Simulation summary

Mg$_2$Si$_2$As$_3$P (C2, No. 5), Pd on the Si site by the study of a defect (r²SCAN, along one configuration coordinate) => FWHM of the defect emission band at 300 K 0.22 eV, Huang-Rhys factor of the defect 5.2
Sr$_2$AgAuO$_4$ (C2/m, No. 12) by DFT (r2SCAN) => average on-site IFC (Ag) 131 N/m, average on-site IFC (Sr) 106 N/m, average on-site IFC (Au) 399 N/m, average on-site IFC (O) 150 N/m
monoclinic zirconium oxide, Mg on the Zr site next to Nb on the Zr site by hybrid DFT (HSE06) => metastable acceptor level (0/-) above E$_v$ 0.85 eV, metastable acceptor level (0/-) below E$_c$ 4.36 eV
CaScB$_{12}$ (P4/mmm, No. 123) by DFT (r2SCAN) => (ρλ)_max (worst transport axis) 53.1 ×10⁻¹⁶ Ω m²
MgCu$_4$Sb (F$\bar{4}$3m, No. 216) by DFT (r2SCAN) => crystallographic density D$_x$ 7.58 g/cm^3, cohesive energy of the solid 3.35 eV atom⁻¹, N(E$_F$) 0.328 per eV per atom
FeRhO4 (Cmmm) by DFT (r2SCAN) => crystallographic density D$_x$ 6.22 g/cm^3, cohesive energy of the solid 4.71 eV atom⁻¹
calcium fluoride (110)/scandium(III) selenide (001) heterojunction by r²SCAN+rVV10 with HSE06 band edges => valence band lineup (CaF$_2$ measured from Sc$_2$Se$_3$) -5.19 eV, conduction band lineup (CaF$_2$ measured from Sc$_2$Se$_3$) 3.05 eV
MoAgAsS (R3m, No. 160) by hybrid DFT (HSE06) => calculated direct band gap 1.58 eV